Calculated properties

| formula | symmetry | method | remark | result | observed |
|---|---|---|---|---|---|
| Co2 Ni1 Sn2 | P-6m2, No. 187 | r²SCAN | not the ground state | density 8.870 g/cm³; mean distance to the nearest neighbour 2.472 Å; lattice constant a 4.218 Å; lattice constant c 5.030 Å; mean distance from the Co site to its 11 nearest neighbours 2.701 Å | - |
| SiO2 | I-42d | r²SCAN | - | density 2.24 g/cm³; energy above competing phases 6 meV/atom; cohesive energy 6.44 eV/atom | SiO2 (phase not stated): cohesive energy 1864.9 kJ/mol (standard enthalpy of atomization); SiO2 (α tridymite, C2/c): density 2270 kg/m³ |
| amorphous Zn0.55Ga0.45O1.225 | - | r2SCAN+rVV10 | a learned potential made the glass | density 5.326 g/cm³; Young's modulus 97.3 GPa; mean coordination of the cations 4.28; mean bond length 1.933 Å; formation energy -1.78 eV/atom | - |
| Ba3Cu11 | Immm | r2SCAN+rVV10 | - | density 6.96 g/cm³; energy above competing phases 41 meV/atom; cohesive energy 3.69 eV/atom; states at Fermi level 0.40 per eV per atom | - |
| Br1 O7 Ta3 | Cmcm, No. 63 | r²SCAN | - | density 7.26 g/cm³; energy above competing phases 31 meV/atom; cohesive energy 6.95 eV/atom | - |
| Ba2AgAuPb12 | I4/mmm | r²SCAN | - | density 9.460 g/cm³; mean distance to the nearest neighbour 3.177 Å; lattice constant a 7.116 Å; lattice constant c 21.25 Å; mean distance from Ag to its 8 nearest neighbours 3.074 Å; mean distance from Au to its 8 nearest neighbours 3.039 Å | - |
| amorphous Co71Hf9Ta20 | - | r²SCAN | a learned potential made the glass | density 12.0 g/cm³ | - |
| tungsten diarsenide | C2/m, No. 12 | r²SCAN | - | density 10.86 g/cm³; energy above competing phases 17 meV/atom; cohesive energy 4.63 eV/atom; states at Fermi level 0.35 per eV per atom | - |
| NiAgCo3 | Cm | GGA-PBEsol | - | density 9.738 g/cm³; mean distance to the nearest neighbour 2.407 Å; lattice constant a 8.519 Å; lattice constant b 2.561 Å; lattice constant c 6.326 Å; β of the conventional cell 122.0 ° | - |
| CsTi6W6N15 | P-31m | r²SCAN | - | density 8.38 g/cm³; cohesive energy 6.35 eV/atom; states at Fermi level 0.25 per eV per atom | - |
| Cs2 Mg1 S4 Si1 | I-42m, No. 121 | HSE | - | density 3.211 g/cm³; mean distance to the nearest neighbour 2.489 Å; lattice constant a 8.361 Å; lattice constant c 6.604 Å; mean distance from the Cs site to its 14 nearest neighbours 3.745 Å | - |
| Ge4 S1 Se3 | P-1, No. 2 | r2SCAN+D4 | - | density 4.98 g/cm³; energy above competing phases 21 meV/atom | - |
| Cr4 Li1 N5 | R-3m, No. 166 | r²SCAN | - | density 5.33 g/cm³; energy above competing phases 73 meV/atom; cohesive energy 4.68 eV/atom; states at Fermi level 0.54 per eV per atom | - |
| Au1 Ho1 S2 | R-3m, No. 166 | r2SCAN+rVV10 | - | density 6.86 g/cm³; energy above competing phases 67 meV/atom | - |
| Au2 Ba8 Ni1 | C2/m, No. 12 | r2SCAN+rVV10 | - | density 4.75 g/cm³ | - |
| NbVO2Cl4 | P1 | r²SCAN | - | density 3.21 g/cm³; energy above competing phases 96 meV/atom; cohesive energy 4.72 eV/atom | - |
| Al1 La3 O6 | Cmc2_1, No. 36 | r²SCAN | - | density 5.76 g/cm³; energy above competing phases 23 meV/atom; cohesive energy 6.87 eV/atom | - |
| amorphous Zn65In20Ga15 oxide | - | r2SCAN+rVV10 | a learned potential made the glass | density 5.871 g/cm³; Young's modulus 95.4 GPa; mean coordination of the cations 4.52; mean bond length 2.014 Å; formation energy -1.67 eV/atom | - |
| Mo1 O4 Ta1 | I4_1md, No. 109 | r2SCAN+U | - | density 7.85 g/cm³; energy above competing phases 11 meV/atom | - |
| As1 Ru1 Se1 | Pc, No. 7 | vdW-DF-cx | - | density 8.06 g/cm³; energy above competing phases 23 meV/atom | As1 Ru1 Se1 (arsenopyrite type, P21/c): density 8.11 g/cm³ (298 K, X-ray density) |
| amorphous In0.38Zn0.36Ga0.26O1.32 | - | r2SCAN+rVV10 | a learned potential made the glass | density 6.06 g/cm³ | - |
| Al6 Ir1 Ni6 Si2 | R3m, No. 160 | r²SCAN | - | density 6.83 g/cm³; energy above competing phases 34 meV/atom; cohesive energy 5.03 eV/atom; states at Fermi level 0.39 per eV per atom | - |
| amorphous Sn74Ga26 oxide | - | r2SCAN+rVV10 | a learned potential made the glass | density 6.419 g/cm³; Young's modulus 143.595 GPa; mean coordination of the cations 5.700; mean bond length 2.037 Å; formation energy -1.804 eV/atom | - |
| Fe1 O24 P6 Sb3 | R3, No. 146 | r2SCAN+U | - | density 3.69 g/cm³; energy above competing phases -13 meV/atom | - |